Calculated properties

Ti₂Sn₃O₁₀ (space group Cmm2, No. 35)
functional: HSE
ν of the strongest IR band at the HSE06 level: 351 1/cm
HSE06 integrated intensity of the strongest infrared band: 3857 km/mol per formula unit
volume-normalized sum of all IR mode intensities calculated with HSE06: 115.72 km/mol per Å³
relative contribution of the most intense peak to the total infrared intensity at the HSE06 level: 20 %
frequency of the highest optical mode at Γ calculated with the HSE06 hybrid functional, neglecting LO–TO splitting: 795 1/cm